Q: What does HSE06 hybrid DFT give for ZnO (F-43m)?
A: The calculated band gap is 2.39 eV.
Measurements on it find a band gap of 3.27 eV (zinc blende).

Task: estimate the r2SCAN meta-GGA result for TiGa2 (Cmmm).
Answer: calculated band gap 0.00 eV